Crystal  Space group  Case  Theory  Result
Mn6ErGe6  P6/mmm  -  DFT-r2SCAN  E_hull 17 meV atom⁻¹; D(E_F) 0.24 per eV per atom; bare electronic specific heat coefficient γ 7.4 mJ/(mol K²); ρ_calc 8.24 g/cm^3; net magnetisation without the 4f contribution 0.00 μB per formula unit
Pt2MoTa  P4/mmm  -  DFT-r2SCAN  E_hull 72 meV atom⁻¹; E_coh 6.78 eV per atom; D(E_F) 0.88 per eV per atom; bare electronic specific heat coefficient γ 8.24 mJ/(mol K²); ρ_calc 17.73 g/cm^3; SOC-corrected formation energy -0.539 eV per atom
NiZr6As2  P-62m  -  DFT-r2SCAN  E_hull 2 meV atom⁻¹; E_coh 5.77 eV per atom; D(E_F) 0.73 per eV per atom; bare electronic specific heat coefficient γ 15.57 mJ/(mol K²); ρ_calc 7.15 g/cm^3
In2ZnTi3  P4/mmm  -  DFT-r2SCAN  E_hull 19 meV atom⁻¹; E_coh 3.64 eV per atom; D(E_F) 0.45 per eV per atom; bare electronic specific heat coefficient γ 6.42 mJ/(mol K²); ρ_calc 6.78 g/cm^3
PtCa3Ba  Pm-3m  -  DFT-r2SCAN  E_hull 32 meV atom⁻¹; E_coh 3.28 eV per atom; D(E_F) 0.62 per eV per atom; bare electronic specific heat coefficient γ 7.30 mJ/(mol K²); ρ_calc 3.93 g/cm^3; SOC-corrected formation energy -0.463 eV per atom
Al3VZr2  R-3m  +2.4% uniaxial deformation along [0001], cell otherwise fixed  PBEsol+DMFT  electronic specific heat coefficient 27.186 mJ/(mol K²)
InV(PO4)2  C2/m  -  r2SCAN+U  50 K vibrational entropy 8 J/(mol K); 100 K vibrational entropy 38 J/(mol K); 200 K vibrational entropy 113 J/(mol K); 298 K vibrational entropy 181 J/(mol K); 600 K vibrational entropy 341 J/(mol K); 1000 K vibrational entropy 480 J/(mol K)
AlAuMgCa  Cmc2_1  -  DFT-r2SCAN  E_hull 12 meV atom⁻¹; E_coh 3.28 eV per atom; D(E_F) 0.41 per eV per atom; bare electronic specific heat coefficient γ 3.92 mJ/(mol K²); ρ_calc 5.48 g/cm^3; SOC-corrected formation energy -0.598 eV per atom